First-principles data

When Ba2B2O5 (space group P21/c) is calculated with derived from r²SCAN and from diffusion Monte Carlo on cohesion (with LDA's fixed nodes), the E_coh/V (DMC) is 0.397 eV/Å³.